DFT results

Task: estimate the HSE06 result for LiCuO2 in R-3m, #166.
Answer: net magnetic moment 0.00 μB per formula unit

Q: What does r²SCAN+U give for Rb4NaCr3F12 in I41md, #109?
A: The M_tot is 0.00 μB per formula unit.